Simulation summary

r²SCAN+rVV10 predicts that VH2(111) on top of Pt2Ge3(100) has a minimum atom–atom distance between film and substrate of 1.77 Å.